Calculated properties

Compound; Symmetry; Method; Result
BiFeO3; R3m; CHGNet 0.3.0 (machine-learned potential); "cell volume V (hexagonal axes) 200.7 Å³; number of atoms in the cell 15"
ScMnAu4; P4/mmm; hybrid DFT (HSE06); "unit cell volume 106.8 Å³; number of formula units Z 1"